DFT results

We ran DFT-PBEsol on orthorhombic La2PdAs (space group Cmcm) and found that its unit cell volume (Z = 4) is 429.5 Å³.
When Zr3Ti5Cd4Au4 (space group Pm) is calculated with DFT-PBEsol, the cell volume is 293.8 Å³ and the number of formula units Z is 1.
When monoclinic Sr2GeSe4 (space group P2_1/m) is calculated with r²SCAN+rVV10, the unit cell volume (14 atoms) is 393.5 Å³.
When rhombohedral Bi2SnTe4 (space group R-3m) is calculated with r²SCAN+rVV10, the cell volume V (hexagonal axes, Z = 3) is 714.6 Å³.
When hexagonal PrCo6Cu3Cd2 (space group P6_3/mmc) is calculated with DFT-PBE, the unit cell volume (24 atoms) is 348.5 Å³.
We ran r²SCAN+U+rVV10 on orthorhombic Rb2MnCl5 (space group Cmcm) and found that its cell volume is 935.4 Å³, its number of formula units Z is 4 and its volume per atom is 29.23 Å³.
When hexagonal tungsten mononitride (WN) (space group P6_3mc) is calculated with SCAN, the volume of the unit cell is 46.40 Å³, the number of atoms in the cell is 4 and the volume per atom is 11.60 Å³.
When tetragonal Zr4ZnGa (space group I422) is calculated with DFT-r2SCAN, the conventional cell volume is 241.7 Å³ and the number of atoms in the cell is 12.
When hexagonal TaZn2 (space group P6_3/mmc) is calculated with DFT-r2SCAN, the conventional cell volume is 174.6 Å³ and the number of atoms in the cell is 12.
We ran MACE-MPA-0 (machine-learned potential) on tetragonal Zr2CrAg (space group P4/mmm) (remark: doubtful: it relaxed to a cell whose proportions differ from the given one's by over 8%) and found that its unit cell volume is 75.30 Å³, its number of atoms in the cell is 4 and its volume per atom is 18.82 Å³.
We ran r²SCAN+rVV10 on K2CuAuCl6 (space group C2/m) and found that its conventional cell volume is 497.4 Å³ and its number of formula units Z is 2.
We ran r²SCAN+rVV10 on simple cubic phosphorus and found that its unit cell volume is 14.32 Å³ and its number of atoms in the cell is 1.